Q: What does HSE06 give for TlGeS$_2$ in Pnma, No. 62?
A: The theoretical VBM–CBM gap is 2.11 eV.

Q: What does r²SCAN+rVV10 give for Mg$_2$HgSe$_3$ in I$\bar{4}$m2, No. 119?
A: The theoretical VBM–CBM gap is 1.52 eV.

Q: What does DD-RSH-CAM give for SiS$_2$ in P4$_2$/nmc, No. 137 (on the lattice of GeS2)?
A: The theoretical VBM–CBM gap is 3.17 eV.

Task: estimate the TPSSh result for KNaAg$_2$Se$_2$ in P$\bar{3}$m1, No. 164.
Answer: theoretical VBM–CBM gap 0.71 eV

Task: estimate the LDA result for C$_8$H$_8$O$_2$Te$_2$ in P$\bar{1}$, No. 2 (+0.5% biaxial strain in the (001) plane).
Answer: theoretical VBM–CBM gap 0.65 eV

Q: What does HSE06 give for C$_7$H$_{19}$IN$_2$ in P2$_1$, No. 4?
A: The theoretical VBM–CBM gap is 5.87 eV.

Q: What does r2SCAN give for CaCu$_6$Ga$_{12}$ in R$\bar{3}$m, No. 166?
A: The theoretical VBM–CBM gap is 0.00 eV.

Q: What does r²SCAN+rVV10 give for BiAs in Fm-3m?
A: The theoretical VBM–CBM gap is 0.00 eV.